First-principles data

At the r²SCAN+D3(BJ) level, PtSeS (P3m1) shows a cell volume (9 atoms) of 178.5 Å³ and a volume per atom of 19.83 Å³.
According to PET-OMAD-S (machine-learned potential), Hf4ZrC5 (R-3m) has a cell volume (hexagonal axes) of 370.3 Å³, a number of formula units Z of 3 and a volume per atom of 12.34 Å³.